DFT results

[LDA against the same mixture relaxed again] Mg₃Hg₂Se₅ [I4̄m2], compare: mixture: energy in LDA above the mixture of its competing phases = 37 meV per atom